Computed values

r2SCAN+rVV10 gives PaLa2Rb3Se6 in C2/m an electric field gradient (EFG) Vzz at lanthanum nuclei of 4.14 ×10²¹ V/m², a quadrupole asymmetry parameter for lanthanum of 0.03, an unsigned quadrupole coupling constant (QCC) of La of 20.6 MHz and a highest-frequency La NQR line of 4.42 MHz.
r2SCAN predicts that GaPt2Mg3Y3 in P-62m has an electric field gradient (EFG) Vzz at yttrium nuclei of 5.66 ×10²¹ V/m², a quadrupole asymmetry parameter for yttrium of 0.61, an electric field gradient (EFG) Vzz at magnesium nuclei of 0.61 ×10²¹ V/m², a quadrupole asymmetry parameter for magnesium of 0.34, an unsigned quadrupole coupling constant (QCC) of Mg of 2.94 MHz and a highest-frequency Mg NQR line of 0.864 MHz.
r2SCAN gives In5La in Immm an electric field gradient (EFG) Vzz at lanthanum nuclei of -2.40 ×10²¹ V/m², a quadrupole asymmetry parameter for lanthanum of 0.85, an unsigned quadrupole coupling constant (QCC) of La of 11.9 MHz and a highest-frequency La NQR line of 2.36 MHz.
r2SCAN+U gives Sr2MnTiO6 in P4/mmm an electric field gradient (EFG) Vzz at strontium nuclei of -0.76 ×10²¹ V/m², a quadrupole asymmetry parameter for strontium of 0.85, an unsigned quadrupole coupling constant (QCC) of Sr of 5.61 MHz, a highest-frequency Sr NQR line of 0.877 MHz, an electric field gradient (EFG) Vzz at manganese nuclei of 3.53 ×10²¹ V/m² and a quadrupole asymmetry parameter for manganese of 0.00.
r2SCAN+U gives TiCr2ZnO6 in R3 an electric field gradient (EFG) Vzz at zinc nuclei of 6.54 ×10²¹ V/m², a quadrupole asymmetry parameter for zinc of 0.00, an unsigned quadrupole coupling constant (QCC) of Zn of 19.3 MHz, a highest-frequency Zn NQR line of 5.79 MHz, an electric field gradient (EFG) Vzz at titanium nuclei of 3.55 ×10²¹ V/m² and a quadrupole asymmetry parameter for titanium of 0.00.
r2SCAN+rVV10 predicts that Pb2TlLiBr6 in R3 has an electric field gradient (EFG) Vzz at lithium nuclei of 0.00 ×10²¹ V/m², an electric field gradient (EFG) Vzz at thallium nuclei of 4.34 ×10²¹ V/m² and a quadrupole asymmetry parameter for thallium of 0.00.
r2SCAN+rVV10 gives Na2Sr3Br8 in C2/m an electric field gradient (EFG) Vzz at sodium nuclei of 0.39 ×10²¹ V/m², a quadrupole asymmetry parameter for sodium of 0.47, an unsigned quadrupole coupling constant (QCC) of Na of 0.990 MHz and a highest-frequency Na NQR line of 0.513 MHz.
r2SCAN gives Ag5RhLa6 in Cmmm an electric field gradient (EFG) Vzz at rhodium nuclei of 2.78 ×10²¹ V/m² and a quadrupole asymmetry parameter for rhodium of 0.61.
r2SCAN gives Zn4Cu4Hf in I4/mmm an electric field gradient (EFG) Vzz at hafnium nuclei of -15.1 ×10²¹ V/m², a quadrupole asymmetry parameter for hafnium of 0.00, an unsigned quadrupole coupling constant (QCC) of Hf of 1233 MHz, a highest-frequency Hf NQR line of 264 MHz, an electric field gradient (EFG) Vzz at copper nuclei of -2.15 ×10²¹ V/m² and a quadrupole asymmetry parameter for copper of 0.30.
r2SCAN predicts that Al3AuSr3Si2 in P-62m has an electric field gradient (EFG) Vzz at strontium nuclei of 1.76 ×10²¹ V/m², a quadrupole asymmetry parameter for strontium of 0.42, an unsigned quadrupole coupling constant (QCC) of Sr of 13.0 MHz, a highest-frequency Sr NQR line of 2.13 MHz, an electric field gradient (EFG) Vzz at aluminum nuclei of -1.18 ×10²¹ V/m² and a quadrupole asymmetry parameter for aluminum of 0.26.
r2SCAN+rVV10 gives CrNaGeS3 in P21/m an electric field gradient (EFG) Vzz at sodium nuclei of -0.66 ×10²¹ V/m², a quadrupole asymmetry parameter for sodium of 0.53, an unsigned quadrupole coupling constant (QCC) of Na of 1.66 MHz, a highest-frequency Na NQR line of 0.867 MHz, an electric field gradient (EFG) Vzz at chromium nuclei of 0.43 ×10²¹ V/m² and a quadrupole asymmetry parameter for chromium of 0.49.
r2SCAN gives PtPd4Sr2Ge3 in P-4m2 an electric field gradient (EFG) Vzz at strontium nuclei of -0.98 ×10²¹ V/m², a quadrupole asymmetry parameter for strontium of 0.62, an unsigned quadrupole coupling constant (QCC) of Sr of 7.22 MHz and a highest-frequency Sr NQR line of 1.17 MHz.
r2SCAN predicts that YbRa2SbO6 in Fm-3m has an electric field gradient (EFG) Vzz at oxygen nuclei of 8.05 ×10²¹ V/m², a quadrupole asymmetry parameter for oxygen of 0.04, an unsigned quadrupole coupling constant (QCC) of O of 4.99 MHz and a highest-frequency O NQR line of 1.50 MHz.
r2SCAN+rVV10 predicts that Tl2USe2S2 in Immm has an electric field gradient (EFG) Vzz at thallium nuclei of -8.17 ×10²¹ V/m², a quadrupole asymmetry parameter for thallium of 0.28, an electric field gradient (EFG) Vzz at selenium nuclei of -3.23 ×10²¹ V/m², a quadrupole asymmetry parameter for selenium of 0.37, an electric field gradient (EFG) Vzz at sulfur nuclei of -1.38 ×10²¹ V/m² and a quadrupole asymmetry parameter for sulfur of 0.46.
r2SCAN+U predicts that TaCrSr2O6 in I4/m has an electric field gradient (EFG) Vzz at strontium nuclei of -2.10 ×10²¹ V/m², a quadrupole asymmetry parameter for strontium of 0.00, an unsigned quadrupole coupling constant (QCC) of Sr of 15.5 MHz, a highest-frequency Sr NQR line of 2.59 MHz, an electric field gradient (EFG) Vzz at chromium nuclei of 0.161 ×10²¹ V/m² and a quadrupole asymmetry parameter for chromium of 0.00.
r2SCAN+U+rVV10 gives CuYKBr6 in C2 an electric field gradient (EFG) Vzz at potassium nuclei of -0.55 ×10²¹ V/m², a quadrupole asymmetry parameter for potassium of 0.29, an unsigned quadrupole coupling constant (QCC) of K of 0.800 MHz, a highest-frequency K NQR line of 0.406 MHz, an electric field gradient (EFG) Vzz at yttrium nuclei of -4.18 ×10²¹ V/m² and a quadrupole asymmetry parameter for yttrium of 0.61.
r2SCAN+rVV10 gives K2YPaSe4 in P2/m an electric field gradient (EFG) Vzz at yttrium nuclei of 0.68 ×10²¹ V/m² and a quadrupole asymmetry parameter for yttrium of 0.09.
r2SCAN predicts that MgLi6H8 in Fm-3m has an electric field gradient (EFG) Vzz at lithium nuclei of 0.00 ×10²¹ V/m² and an electric field gradient (EFG) Vzz at magnesium nuclei of 0.00 ×10²¹ V/m².
r2SCAN+U gives UAgLi2Cl8 in P-1 an electric field gradient (EFG) Vzz at lithium nuclei of 0.097 ×10²¹ V/m², a quadrupole asymmetry parameter for lithium of 0.58, an unsigned quadrupole coupling constant (QCC) of Li of 0.094 MHz, a highest-frequency Li NQR line of 0.049 MHz, an electric field gradient (EFG) Vzz at silver nuclei of -14.5 ×10²¹ V/m² and a quadrupole asymmetry parameter for silver of 0.35.
r2SCAN+rVV10 predicts that C2H4N8O2Zn in C2/c has an electric field gradient (EFG) Vzz at zinc nuclei of 2.36 ×10²¹ V/m², a quadrupole asymmetry parameter for zinc of 0.70, an unsigned quadrupole coupling constant (QCC) of Zn of 6.98 MHz, a highest-frequency Zn NQR line of 1.94 MHz, an electric field gradient (EFG) Vzz at carbon nuclei of -1.11 ×10²¹ V/m² and a quadrupole asymmetry parameter for carbon of 0.87.
r2SCAN+U gives Bi2MgCrO6 in P-1 an electric field gradient (EFG) Vzz at bismuth nuclei of -13.6 ×10²¹ V/m², a quadrupole asymmetry parameter for bismuth of 0.16, an unsigned quadrupole coupling constant (QCC) of Bi of 139 MHz, a highest-frequency Bi NQR line of 23.1 MHz, an electric field gradient (EFG) Vzz at magnesium nuclei of -0.63 ×10²¹ V/m² and a quadrupole asymmetry parameter for magnesium of 0.54.
r2SCAN+rVV10 predicts that LuKCs2Sb2 in Ibam has an electric field gradient (EFG) Vzz at cesium nuclei of 4.42 ×10²¹ V/m², a quadrupole asymmetry parameter for cesium of 0.85, an unsigned quadrupole coupling constant (QCC) of Cs of 0.367 MHz, a highest-frequency Cs NQR line of 0.072 MHz, an electric field gradient (EFG) Vzz at potassium nuclei of -2.77 ×10²¹ V/m² and a quadrupole asymmetry parameter for potassium of 0.32.
r2SCAN predicts that Zn2Ru2CaC in P4/mmm has an electric field gradient (EFG) Vzz at calcium nuclei of -1.59 ×10²¹ V/m², a quadrupole asymmetry parameter for calcium of 0.00, an unsigned quadrupole coupling constant (QCC) of Ca of 1.57 MHz, a highest-frequency Ca NQR line of 0.336 MHz, an electric field gradient (EFG) Vzz at ruthenium nuclei of 11.5 ×10²¹ V/m² and a quadrupole asymmetry parameter for ruthenium of 0.18.
r2SCAN+rVV10 predicts that Tl2MnSiS4 in C2/c has an electric field gradient (EFG) Vzz at silicon nuclei of -0.33 ×10²¹ V/m² and a quadrupole asymmetry parameter for silicon of 0.07.
r2SCAN predicts that InCa2N in R-3m has an electric field gradient (EFG) Vzz at calcium nuclei of 0.77 ×10²¹ V/m², a quadrupole asymmetry parameter for calcium of 0.00, an unsigned quadrupole coupling constant (QCC) of Ca of 0.759 MHz, a highest-frequency Ca NQR line of 0.163 MHz, an electric field gradient (EFG) Vzz at indium nuclei of -9.91 ×10²¹ V/m² and a quadrupole asymmetry parameter for indium of 0.00.
r2SCAN predicts that Al2Cu3Ba in Cmcm has an electric field gradient (EFG) Vzz at barium nuclei of -11.7 ×10²¹ V/m², a quadrupole asymmetry parameter for barium of 0.11, an unsigned quadrupole coupling constant (QCC) of Ba of 67.0 MHz, a highest-frequency Ba NQR line of 33.6 MHz, an electric field gradient (EFG) Vzz at aluminum nuclei of -0.78 ×10²¹ V/m² and a quadrupole asymmetry parameter for aluminum of 0.32.
r2SCAN+rVV10 gives C13H14Cl2CoN2 in Imm2 an electric field gradient (EFG) Vzz at nitrogen nuclei of -5.58 ×10²¹ V/m², a quadrupole asymmetry parameter for nitrogen of 0.42, an unsigned quadrupole coupling constant (QCC) of N of 2.76 MHz, a highest-frequency N NQR line of 2.36 MHz, an electric field gradient (EFG) Vzz at cobalt nuclei of -3.28 ×10²¹ V/m² and a quadrupole asymmetry parameter for cobalt of 0.38.
r2SCAN gives Na2YWO4(PO4) in Ibca an electric field gradient (EFG) Vzz at tungsten nuclei of -11.9 ×10²¹ V/m², a quadrupole asymmetry parameter for tungsten of 0.65, an electric field gradient (EFG) Vzz at phosphorus nuclei of 1.38 ×10²¹ V/m² and a quadrupole asymmetry parameter for phosphorus of 0.16.
r2SCAN gives Tl2SiF6 in Fm-3m an electric field gradient (EFG) Vzz at thallium nuclei of 0.00 ×10²¹ V/m², an electric field gradient (EFG) Vzz at silicon nuclei of 0.00 ×10²¹ V/m², an electric field gradient (EFG) Vzz at fluorine nuclei of 10.5 ×10²¹ V/m² and a quadrupole asymmetry parameter for fluorine of 0.00.
r2SCAN gives terbium oxide selenide (Tb2O2Se) in P-3m1 an electric field gradient (EFG) Vzz at oxygen nuclei of -1.84 ×10²¹ V/m², a quadrupole asymmetry parameter for oxygen of 0.00, an unsigned quadrupole coupling constant (QCC) of O of 1.14 MHz, a highest-frequency O NQR line of 0.342 MHz, an electric field gradient (EFG) Vzz at selenium nuclei of 6.01 ×10²¹ V/m² and a quadrupole asymmetry parameter for selenium of 0.00.
r2SCAN predicts that nickel sulfarsenide (NiAsS) in Pmn21 has an electric field gradient (EFG) Vzz at nickel nuclei of 1.65 ×10²¹ V/m², a quadrupole asymmetry parameter for nickel of 0.54, an unsigned quadrupole coupling constant (QCC) of Ni of 6.45 MHz, a highest-frequency Ni NQR line of 3.38 MHz, an electric field gradient (EFG) Vzz at arsenic nuclei of 19.4 ×10²¹ V/m² and a quadrupole asymmetry parameter for arsenic of 0.13.
r2SCAN+U predicts that usovite-type V2MnCaBa2F14 has an electric field gradient (EFG) Vzz at barium nuclei of 5.12 ×10²¹ V/m², a quadrupole asymmetry parameter for barium of 0.43, an unsigned quadrupole coupling constant (QCC) of Ba of 29.2 MHz, a highest-frequency Ba NQR line of 15.0 MHz, an electric field gradient (EFG) Vzz at calcium nuclei of -3.18 ×10²¹ V/m² and a quadrupole asymmetry parameter for calcium of 0.91.